Computed values

In2AlP3 in I-4m2
functional: r²SCAN
E_f: -0.48 eV/atom